Computed values

At the DFT-r2SCAN level, Heusler ScNi2In shows a r2SCAN electron-phonon resistivity at room temperature in the lowest-resistivity direction, including any SOC correction of 14.39 uOhm cm.
According to DFT-r2SCAN, Sc6ZrS8 [Fm-3m, cubic] has a r2SCAN electron-phonon resistivity at room temperature in the lowest-resistivity direction, including any SOC correction of 59.10 uOhm cm.
At the DFT-r2SCAN level, Ti2InC [P63/mmc, hexagonal] (spin-orbit: if heavy) shows a r2SCAN electron-phonon resistivity at room temperature in the lowest-resistivity direction, including any SOC correction of 8.74 uOhm cm, a ρ_max/ρ_min over directions (r2SCAN, SOC-corrected where applicable) of 4.82, a phonon contribution to the resistivity at 77 K from Ziman's formula with the r2SCAN functional and any spin-orbit coupling (SOC) correction of 1.05 uOhm cm, a relative increase in electron-phonon resistivity with temperature at room temperature in r²SCAN (spin-orbit correction included, if any) of 0.430 % per K, an electron Drude lifetime τ_D at room temperature from r2SCAN, with spin–orbit correction if any of 31.4 fs and a Drude plasma frequency calculated with r2SCAN of 3.62 eV.
At the DFT-r2SCAN level, CaNiAl4As2 [R-3m, rhombohedral] (spin-orbit: if heavy) shows a r2SCAN electron-phonon resistivity at room temperature in the lowest-resistivity direction, including any SOC correction of 20.46 uOhm cm, a ρ_max/ρ_min over directions (r2SCAN, SOC-corrected where applicable) of 58.89, a phonon contribution to the resistivity at 77 K from Ziman's formula with the r2SCAN functional and any spin-orbit coupling (SOC) correction of 3.38 uOhm cm, a relative increase in electron-phonon resistivity with temperature at room temperature in r²SCAN (spin-orbit correction included, if any) of 0.399 % per K, an electron Drude lifetime τ_D at room temperature from r2SCAN, with spin–orbit correction if any of 21.6 fs and an ω_p (r2SCAN + SOC correction, if any) of 2.73 eV.
According to DFT-r2SCAN, Zr3CN2 [P-3m1, trigonal] has a r2SCAN electron-phonon resistivity at room temperature in the lowest-resistivity direction, including any SOC correction of 15.57 uOhm cm.
According to DFT-r2SCAN, YMoC2 [Pnma] has a r2SCAN electron-phonon resistivity at room temperature in the lowest-resistivity direction, including any SOC correction of 36.13 uOhm cm.